Q: What does r2SCAN+rVV10 give for PbSnS3 (space group Pnma) (at 300 K)?
A: The median speed (heat carriers along the worst direction) is 1.2 km/s and the median lifetime (heat carriers along the worst direction) is 29 ps.

Task: estimate the r2SCAN meta-GGA result for the (213) surface of Cu2BeSnS4 (space group I-4) (remark: may be polar).
Answer: surface energy 0.58 J/m2

Task: estimate the SevenNet-l3i5 (machine-learned potential) result for Fe2PtPd (space group P4/mmm) (+2.4% biaxial strain in the (001) plane).
Answer: lowest optical phonon at the zone centre (negative if imaginary) -70.19 cm⁻¹

Q: What does r2SCAN shifted to the HSE06 gap give for orthorhombic CaYAuS3 (space group Cmcm)?
A: The computed onset above band gap is 0.17 eV, the onset of direct absorption at 10 per μm is 3.40 eV, the direct absorption at 589 nm is 0.00 per μm and the efficiency of an ideal solar cell 0.5 μm thick by direct absorption is 10.9 %.

Q: What does HSE06 hybrid DFT give for tetragonal Ag8Ni (space group I4/mmm) (on the lattice of Pt8Ni)?
A: The density of states within about 0.2 eV of the Fermi level is 0.230 states/eV per atom.

Task: estimate the r2SCAN meta-GGA result for monoclinic CsTlCu2Br2Cl2 (space group C2).
Answer: mean distance from Cl to its nearest neighbour 2.124 Å and mean distance from Br to its nearest neighbour 2.254 Å

Task: estimate the r2SCAN + spin-orbit coupling result for electrons as charge carriers in rhombohedral ScInS2 (space group R-3m) (remark: The undoped crystal's own electrons and holes change the coefficient by 10 μV/K or more up to 10¹⁸ per cm³ at 600 K and up to 10¹⁹ at 900 K, and the second set's often at heavier doping and lower temperature too. Those values, of which some even have their sign reversed, hang on the gap, and on giving electrons and holes the same relaxation time. r2SCAN usually makes a gap too narrow. HSE06 gives these bands a gap of 0.82 eV).
Answer: highest power factor over relaxation time (600 K) 41 ×10¹⁰ W/(m K² s) and highest power factor over relaxation time (900 K) 71 ×10¹⁰ W/(m K² s)

Task: estimate the HSE06 + spin-orbit coupling result for tiemannite (HgSe).
Answer: undoped Seebeck coefficient (300 K) -64 μV/K, undoped Seebeck coefficient (600 K) -59 μV/K and undoped Seebeck coefficient (900 K) -53 μV/K